First-principles data

Formula & Space group & System & Method & Remark & Result \\
\hline
monoclinic K₃PmDy₂O₆ & C2/m, No. 12 & - & HSE06 & 4f levels left out & calculated smallest valence-to-conduction band separation at the same k-point 5.50 eV \\
triclinic Tl₄Ta₂S₁₁ & P1̄, No. 2 & geometry: r2SCAN-rVV10 & HSE06 & - & calculated smallest valence-to-conduction band separation at the same k-point 2.19 eV \\
tetragonal Sr₂ZnIrO₆ & I4/m, No. 87 & - & HSE06 & - & calculated smallest valence-to-conduction band separation at the same k-point 2.03 eV \\
orthorhombic Sr₂MgN₂ & Ibam, No. 72 & - & HSE06 & - & calculated smallest valence-to-conduction band separation at the same k-point 2.03 eV; calculated Eg (with SOC) 2.03 eV \\
monoclinic CsBe₂F₅ & C2, No. 5 & - & r2SCAN & - & calculated smallest valence-to-conduction band separation at the same k-point 8.21 eV \\
tetragonal Cs₂PtBr₂F₄ & I4/mmm, No. 139 & - & HSE06 & - & calculated smallest valence-to-conduction band separation at the same k-point 2.67 eV; calculated Eg (with SOC) 2.49 eV; calculated direct band gap with SOC 2.49 eV \\
Rb3Li2UBr9 & P-3m1 & - & HSE06 & - & calculated smallest valence-to-conduction band separation at the same k-point 3.07 eV \\
trigonal GeAs₄Te₇ & P3̄m1, No. 164 & - & HSE06 & - & calculated smallest valence-to-conduction band separation at the same k-point 0.63 eV; calculated Eg (with SOC) 0.28 eV \\